Task: estimate the r2SCAN with HSE06 band edges result for a Si substitutional on O in wurtzite zinc oxide (P6₃mc) (remark: further charges may be stable).
Answer: (+/0) level's depth below the conduction band minimum 0.03 eV

Task: estimate the r2SCAN with HSE06 band edges result for a F self-interstitial in orthorhombic KSc₂F₇ (Cmmm).
Answer: (+/0) level's depth below the conduction band minimum 7.68 eV, (0/−) level relative to the valence band maximum 2.14 eV and (0/−) level's depth below the conduction band minimum 6.20 eV